LiAg₂Al [Fm-3m] by DFT-PBEsol => cell volume V 242.7 Å³, number of formula units Z 4
Nb₆GaSn [Pm-3] by DFT (r2SCAN) => cell volume V 143.6 Å³, number of formula units Z 1, volume per atom 17.95 Å³
NaBa₈Al₁₂SbO₂₄ [Pm-3m] by DFT (r2SCAN) => cell volume V (46 atoms) 903.0 Å³
Ag₁₆Hg₇TiSi₈O₃₂ [P1] by DFT (r2SCAN) => cell volume V (64 atoms) 912.0 Å³
K₂H₂S [C2/c] by r2SCAN+SOC => cell volume V 410.2 Å³, number of formula units Z 4, volume per atom 20.51 Å³
HfSnGe2O8 [I-4m2] by MACE-MPA-0 (machine-learned potential) => cell volume V (24 atoms) 284.8 Å³
AgSnGaF₆ [P3] by r2SCAN+rVV10 => cell volume V (Z = 1) 117.7 Å³, volume per atom 13.08 Å³
Mo₂Ru₂CN [Imm2] by DFT (r2SCAN) => cell volume V 142.4 Å³, number of atoms in the cell 12
Cu₃Au₁₂Al [P4/mmm] by DFT (r2SCAN) => cell volume V (16 atoms) 260.5 Å³
Nb₂FeNiS₂ [Pm] by DFT-PBE (remark: doubtful) => cell volume V (Z = 1) 89.01 Å³
Li8Te3SeO16 [P2] by DFT-PBEsol => cell volume V (Z = 1) 297.6 Å³
Nb2Ru3Co [R-3m] by DFT (r2SCAN) => cell volume V (hexagonal axes, Z = 3) 263.8 Å³